compound	space group	theory	plasma frequency [eV]	rms Fermi velocity [×10⁵ m/s]	resistivity times mean free path [×10⁻¹⁶ Ω m²]	lowest plasma frequency [eV]	highest plasma frequency [eV]	resistivity times mean free path along best axis [×10⁻¹⁶ Ω m²]
trigonal Np2N	No. 164	r2SCAN	2.70	1.96	14.1	2.36	2.86	13.2
Y3MgPd12	P4/mmm	r2SCAN	4.04	3.81	14.6	3.38	4.34	12.9
Ca8AuGa2	C2/m	r2SCAN	1.69	2.40	46.6	1.36	1.97	37.5
Ba8Au2Ga	Cm	r2SCAN	1.13	1.62	67.2	1.02	1.26	56.2
La2Pd	Pnma	r2SCAN	2.77	2.88	19.4	2.17	3.28	14.5
Ti2Nb6Rh	C2/m	r2SCAN	4.07	3.04	9.92	3.82	4.39	8.79
monoclinic GeNbTe6	No. 12	r2SCAN+rVV10	2.22	3.58	39.4	1.04	2.69	28.1
orthorhombic Sc2MgIn	No. 47	r2SCAN	3.65	4.00	16.4	2.83	4.19	12.8